DFT results

1. calcium ferrite-type SrIn2O4: G0W0 with the Bethe-Salpeter equation (from r2SCAN) calculated G0W0+BSE optical gap 3.64 eV, lowest direct excitonic transition energy from G₀W₀ and the Bethe–Salpeter equation 3.69 eV, calculated excitonic binding energy entering the optical bandgap 0.22 eV [observed: band gap = 3.6 eV (tunnel structure)]
2. Zn2AlO2N (Cmc2_1): G0W0 with the Wannier-Mott model (from r2SCAN) (remark: with the binding by the Wannier-Mott model) calculated G0W0+BSE optical gap 3.67 eV, lowest direct excitonic transition energy from G₀W₀ and the Bethe–Salpeter equation 3.67 eV